Simulation summary

According to r2SCAN+rVV10, La3RuBr3 in I4_132 has an energy above the convex hull of 11 meV atom⁻¹, an atomization energy per atom of 4.92 eV per atom, a DOS(EF) of 0.60 per eV per atom, an unrenormalised electronic heat capacity coefficient of 9.87 mJ/(mol K²) and a calculated density of 5.74 g/cm3.